Q: What does PBEsol give for B-site Li in cubic BAs (substitution level 1/27)?
A: The calculated largest energy gap near the Fermi level is 0.800 eV and the calculated HOMO-LUMO energy gap ΔE_HL is 0.000 eV.
In experiments on undoped BAs (zincblende, F-43m), the band gap is 1.82 eV.